Computed values

Compound, Symmetry, Case, Functional, Remark, Result
YMn₄Ga₄Al₄, I4/mmm, -, DFT-r2SCAN, -, logarithmic volume derivative of the magnetic moment 1.93; bulk modulus 76.5 GPa
AgICl, C2/m, -, r²SCAN+rVV10, -, average volume per atom 28.4 A^3/atom
Mg₃Pd₂Ga₇, R3̄m, -, DFT-r2SCAN, -, lightness (L*) 87; a* coordinate in CIELAB color space 1; CIELAB b* 0.00; CIELAB chroma C* 1
Zr2Pd9Au, P4/mmm, -, DFT-r2SCAN, -, B_0 177 GPa
Fe2Ga, P-62m, -, DFT-r2SCAN, -, width of the energy range where the principal components of Re ε differ in sign 0.00 eV; average interband contribution to Im(ε) in the 800–2500 nm range 30
Fr₂PdP, Amm2, -, r²SCAN+rVV10, -, partial DOS of Pd 4d states at E_F per eV and Pd atom 0.43; partial DOS of P 3p states at E_F per eV and P atom 0.78
germanium dioxide (GeO₂), Pnma, -, "the study of doping limits (r²SCAN, against HSE06's band edges)", -, E_F − E_V at the p-type doping limit 2.01 eV; n-type doping limit below the conduction band minimum -0.71 eV
Ba₃NpO₆, C2/m, 237Np Mössbauer spectrum, DFT-r2SCAN, -, δ(Np) relative to NpAl₂ -62 mm/s
barium selenate (BaSeO₄), P2₁/c, at a temperature of 300 K, DFT-r2SCAN, -, phonon frequency below which 90% of the heat is carried for a grain size of 100 nm 387 cm⁻¹
Mg₂Ag₃Sn, P2/m, -, DFT-r2SCAN, -, (ρλ)_max (worst transport axis) 22.7 ×10⁻¹⁶ Ω m²
Cs₃YAc₂O₆, C2/m, -, DFT-r2SCAN, -, effective mass of holes in a direction inclined at 15° to [101̄] 1.6 m_0; hole mass along the b-axis 3.9 m_0; effective mass of holes in a direction inclined at 9° to [101] 5.9 m_0
Sc₅Hf, Amm2, -, DFT-r2SCAN, -, average QTAIM charge of Hf -2.46 e
arsenic-tellurium glass (23 at.% As and 77 at.% Te), -, -, r²SCAN+rVV10, a learned potential made the glass, density ρ 5.533 g cm⁻³; mean coordination number 2.36; average bond length d_avg 2.732 angstrom; formation energy relative to the pure elements 0.122 eV/atom
La2AgAl3, Cm, -, DFT-r2SCAN, -, partial DOS of La 5d states at E_F per eV and La atom 0.58; partial DOS of La 4f states at E_F per eV and La atom 0.057; partial DOS of Ag 4d states at E_F per eV and Ag atom 0.039; partial DOS of Al 3p states at E_F per eV and Al atom 0.16
Y₂RhIr₃Si₄, P4̄m2, -, DFT-r2SCAN, -, DOS at E_F with SOC 0.48 per eV per atom; E_coh with spin-orbit coupling 6.26 eV/atom
α-silicon nitride, -, "N-site P, 6c position, (x, y, z) = (0.0, 0.69, 0.04)", DFT-HSE06, -, transition level ε(+2/+1) measured from the VBM 0.59 eV; transition level ε(+2/+1) measured down from the CBM 5.55 eV; transition level ε(+1/0) measured from the VBM 0.96 eV; transition level ε(+1/0) measured down from the CBM 5.17 eV; transition level ε(0/−2) measured from the VBM 5.01 eV; transition level ε(0/−2) measured down from the CBM 1.12 eV
ZnIn₂SnN₄, Pmn2₁, N-site O, "derived from HSE06, and from a hydrogen-like model (on r²SCAN+rVV10's band mass), and from the study of a defect (r²SCAN+rVV10, against HSE06's band edges)", -, ionised-donor formation energy ΔE_f at the CB minimum -0.07 eV
Pd7AuGa2, I4/mmm, -, DFT-r2SCAN, -, interband part of Im ε(ω) at a photon energy of 0.5 eV 36; interband part of Im ε(ω) at a photon energy of 0.75 eV 32; interband part of Im ε(ω) at a photon energy of 1 eV 33; interband part of Im ε(ω) at a photon energy of 1.25 eV 26; interband part of Im ε(ω) at a photon energy of 1.5 eV 22; interband part of Im ε(ω) at a photon energy of 2 eV 16
Mg₈Rh₂Bi₃, Cmmm, -, DFT-r2SCAN, -, real dielectric function ε_1(633 nm) -2.4; ε″(633 nm) 21
La₂PdCu₃Sn₄, C222, "Sn-site Ge (site 2 of 3), 1 of 12 replaced", DFT-r2SCAN, -, substitution energy E_sub 0.04 eV
rubidium tetrafluoromanganate(II) (Rb₂MnF₄), I4/mmm, -, DFT-HSE06, -, maximum spin magnetic moment on a single atom 4.644 μ_B
Cm(HF)(BF₄)₂F, P2₁/m, -, DFT-r2SCAN, -, 1s orbital population per H atom (occupied states) 0.3; DOS-weighted average of E − E_VBM over occupied H 1s states -7.39 eV; 2p orbital population per F atom (occupied states) 5.5; DOS-weighted average of E − E_VBM over occupied F 2p states -3.67 eV
ZrRhAu₂, P4/nmm, -, DFT-r2SCAN, -, calculated SOC-corrected band gap 0.00 eV
KCr₂Te₄, P2/m, -, r²SCAN+rVV10, -, DOS at E_F with SOC 0.24 per eV per atom
K₂Pu₃O₆, C2/m, -, DFT-r2SCAN, -, calculated SOC-corrected band gap 0.00 eV
LiNiPa₂S₅, Cmc2₁, -, DFT-HSE06, -, maximum magnitude of the atomic-sphere moment μ(Ni) 0.86 μ_B; maximum magnitude of the atomic-sphere moment μ(Pa) 0.85 μ_B
LaTi₂FeO₆, R3, -, PET-OMat-S (machine-learned potential), -, B_0 163 GPa
quadruple perovskite YMn₃Al₄O₁₂, -, -, r²SCAN+U, -, avg. spin mag. moment per Mn (own + induced) 4 μ_B
Zr₃Co₂Zn, P4/mmm, -, DFT-r2SCAN, -, (ρλ)_max (worst transport axis) 72.8 ×10⁻¹⁶ Ω m²
AuCrS₄, P2/m, -, DFT-r2SCAN, -, average vibrational frequency of the gold atoms 117 cm⁻¹; average vibrational frequency of the chromium atoms 233 cm⁻¹; average vibrational frequency of the sulfur atoms 271 cm⁻¹
Ti₅Ir₆Cu, Immm, -, DFT-r2SCAN, -, 3d orbital population per Ti atom (occupied states) 2.8; E_F-referenced center of mass of the occupied Ti 3d partial DOS -3.20 eV; 5d orbital population per Ir atom (occupied states) 8.0; E_F-referenced center of mass of the occupied Ir 5d partial DOS -3.66 eV; 3d orbital population per Cu atom (occupied states) 9.7; E_F-referenced center of mass of the occupied Cu 3d partial DOS -3.04 eV
Mg₃WN₃, Cmcm, -, r²SCAN+SOC, "The undoped crystal's own electrons and holes change the coefficient by 10 μV/K or more up to 10²⁰ per cm³ at 300 K, up to 10²⁰ at 600 K and up to 10²¹ at 900 K, and the second set's often at heavier doping and lower temperature too. Those values, of which some even have their sign reversed, hang on the overlap, and on giving electrons and holes the same relaxation time. r2SCAN can close a real gap", intrinsic Seebeck coefficient along the c axis at 300 K 2 μV/K; intrinsic Seebeck coefficient along the c axis at 600 K -3 μV/K; intrinsic Seebeck coefficient along the c axis at 900 K -6 μV/K